RbCmCl4 (P-1) by r²SCAN+rVV10 -> Rb 4p electron count per atom (filled states) 6.0, barycentre of the filled part of the Rb 4p band referenced to the valence band edge E_v -8.47 eV, Cm 6d orbital occupancy per atom 1.7, Cm 5f orbital occupancy per atom 7.1, mean energy of filled Cm 5f states referenced to the top of the valence band -1.13 eV, Cl 3p electron count per atom (filled states) 5.5
PdSi64 (No. 166) by r2SCAN -> heat of formation 0.0 eV atom⁻¹
Li5NbO5 (No. 12), (001) facet, top layer a half-occupied layer of Li, then Li and O, from the bulk band edges by r2SCAN -> CBM depth below vacuum 0.9 eV
CdMg3O4 (No. 31) by r2SCAN -> cell volume per atom 13 Å3/atom